First-principles data

Formula  Symmetry  Method  Energy above hull [meV/atom]  Cohesive energy [eV/atom]  Density [g/cm³]
BaCa$_2$CuF$_8$  P-1, no. 2  DFT-r2SCAN  87  4.98  4.01